{"formula": "indium fluoride InF₃", "sg": "R3̄c", "case": "(101̄0) face", "xc": "r2SCAN+rVV10", "surface ionisation potential from a semi-local functional [eV]": 10.84, "surface semilocal EA [eV]": 5.71}
{"formula": "Hg(NO₃)₂", "sg": "Ccce", "case": "(010) face", "xc": "r2SCAN+rVV10", "surface ionisation potential from a semi-local functional [eV]": 8.62, "surface semilocal EA [eV]": 6.56}
{"formula": "Zn₂P₂SeS₅", "sg": "P2₁/m", "case": "(001) face, against: water", "xc": "r2SCAN+rVV10", "surface ionisation potential from a semi-local functional [eV]": 6.06, "surface semilocal EA [eV]": 3.66}
{"formula": "UTeO₆", "sg": "P2₁/c", "case": "(001) face", "xc": "r2SCAN+rVV10", "surface ionisation potential from a semi-local functional [eV]": 8.86, "surface semilocal EA [eV]": 6.82}
{"formula": "beryllium gallium aluminum iodide Be₃Ga₇AlI₁₆", "sg": "P1", "case": "(201̄) face, against: Si", "xc": "r2SCAN+rVV10", "surface ionisation potential from a semi-local functional [eV]": 5.61, "surface semilocal EA [eV]": 3.10}
{"formula": "potassium lithium niobium oxide KLiNb₂O₆", "sg": "P4mm", "case": "(110) face", "xc": "r2SCAN+rVV10", "surface ionisation potential from a semi-local functional [eV]": 5.53, "surface semilocal EA [eV]": 3.26}
{"formula": "mercury indium tantalum oxide Hg₂InTaO₆", "sg": "R3̄", "case": "(101̄4) face", "xc": "r2SCAN+rVV10", "surface ionisation potential from a semi-local functional [eV]": 6.45, "surface semilocal EA [eV]": 4.89}
{"formula": "LaBi₂O₄I", "sg": "P4/mmm", "case": "(001) face", "xc": "r2SCAN+rVV10", "surface ionisation potential from a semi-local functional [eV]": 6.87, "surface semilocal EA [eV]": 5.23}
{"formula": "MgInIO₆", "sg": "P4₂nm", "case": "(110) face", "xc": "r2SCAN+rVV10", "surface ionisation potential from a semi-local functional [eV]": 8.38, "surface semilocal EA [eV]": 6.59}
{"formula": "chalcopyrite ZnSiAs₂", "case": "(110) face", "xc": "r2SCAN+rVV10", "surface ionisation potential from a semi-local functional [eV]": 5.21, "surface semilocal EA [eV]": 3.85}
{"formula": "TiCl₂F₂", "sg": "I4/mmm", "case": "(001) face", "xc": "r2SCAN+rVV10", "surface ionisation potential from a semi-local functional [eV]": 8.41, "surface semilocal EA [eV]": 6.89}
{"formula": "indium tin fluoride InSnF₃", "sg": "R3̄", "case": "(011̄2) face, against: Si", "xc": "r2SCAN+rVV10", "surface ionisation potential from a semi-local functional [eV]": 5.43, "surface semilocal EA [eV]": 2.71}
{"formula": "NiInAsO₆", "sg": "P312", "case": "(112̄0) face", "xc": "r2SCAN+rVV10", "surface ionisation potential from a semi-local functional [eV]": 8.22, "surface semilocal EA [eV]": 6.65}
{"formula": "SnGeO₃", "sg": "R3̄", "case": "(0001) face", "xc": "r2SCAN+rVV10", "surface ionisation potential from a semi-local functional [eV]": 4.79, "surface semilocal EA [eV]": 2.74}